DFT results

r2SCAN+U gives Li2Ba3UO6 (C2/m) a shortest Li–O distance of 1.88 Å, a shortest U–O distance of 2.15 Å and a shortest Ba–O distance of 2.73 Å. DFT-PBEsol predicts that Sc₃RuAg₂ (P4/mmm, tetragonal) (+2% strain along [001], no Poisson relaxation) has a frequency of the lowest Γ-point optical mode (negative values denote imaginary frequencies) of 74.98 cm^-1. DFT (r2SCAN) predicts that Hf₅C₄O (C2/m, monoclinic) has a 11 component of the elastic stiffness tensor in Voigt notation of 469 GPa, a 12 component of the elastic stiffness tensor in Voigt notation of 122 GPa, a 13 component of the elastic stiffness tensor in Voigt notation of 121 GPa, a 22 component of the elastic stiffness tensor in Voigt notation of 498 GPa, a 23 component of the elastic stiffness tensor in Voigt notation of 110 GPa and a 33 component of the elastic stiffness tensor in Voigt notation of 484 GPa. r2SCAN with HSE06 band edges predicts that Si vacancy in Cd2GeSiP4 (I-4) (in the growth that favours it most) has a formation energy E_f of the defect with charge -3 for a Fermi level at the top of the valence band of 7.09 eV and a formation energy E_f of the defect with charge -4 for a Fermi level at the top of the valence band of 8.84 eV.